Computed values

AgSY₂ (Cmcm, No. 63) by r2SCAN+rVV10 → unit cell volume 364.8 Å³, number of formula units Z 4
BaCdOSe (P6₃mc, No. 186) by SevenNet-0 (machine-learned potential) → cell volume V 212.3 Å³, number of atoms in the cell 8, volume per atom 26.54 Å³